{"formula": "Hf2Ge", "sg": "I4/mcm", "xc": "r2SCAN", "ρ_calc [g/cc]": 12.43, "energy relative to competing phases [meV/atom]": -54, "cohesive energy [eV atom⁻¹]": 6.31, "density of states at the Fermi level [per eV per atom]": 0.37}
{"formula": "K₈Li₈Pb₇MnF₄₈", "sg": "P312, no. 149", "xc": "PBE0", "ρ_calc [g/cc]": 3.89, "energy relative to competing phases [meV/atom]": 2}
{"formula": "ScSi₃", "sg": "Imma, no. 74", "xc": "r2SCAN", "ρ_calc [g/cc]": 2.98, "energy relative to competing phases [meV/atom]": 216, "cohesive energy [eV atom⁻¹]": 4.73, "density of states at the Fermi level [per eV per atom]": 0.41}
{"formula": "LiNO₃", "sg": "R3̄c, no. 167", "experiment": "density 2.38 g/cm³ (given as specific gravity)", "xc": "r2SCAN", "ρ_calc [g/cc]": 2.42, "energy relative to competing phases [meV/atom]": -268, "cohesive energy [eV atom⁻¹]": 4.01}
{"formula": "glassy Zr₀.₅₇Hf₀.₄₃O₁.₁₀₆N₀.₅₉₆", "xc": "r2SCAN+rVV10", "remark": "a learned potential made the glass", "volumetric mass density [g/cc]": 7.446, "elastic modulus [GPa]": 156.511, "mean cation coordination number": 6.063, "average bond distance [Å]": 2.144, "energy of formation [eV atom⁻¹]": -2.946}
{"formula": "TiPd₅Hg₂", "sg": "Immm, no. 71", "xc": "r2SCAN", "ρ_calc [g/cc]": 12.60, "energy relative to competing phases [meV/atom]": 129, "cohesive energy [eV atom⁻¹]": 3.58, "density of states at the Fermi level [per eV per atom]": 0.31}
{"formula": "Sr4CdSi7", "sg": "C2", "xc": "r2SCAN", "ρ_calc [g/cc]": 3.88, "energy relative to competing phases [meV/atom]": 30, "cohesive energy [eV atom⁻¹]": 3.81, "density of states at the Fermi level [per eV per atom]": 0.29}
{"formula": "KBiTeS", "sg": "P2₁/c, no. 14", "xc": "r2SCAN+rVV10", "ρ_calc [g/cc]": 5.27, "energy relative to competing phases [meV/atom]": 48, "cohesive energy [eV atom⁻¹]": 3.05}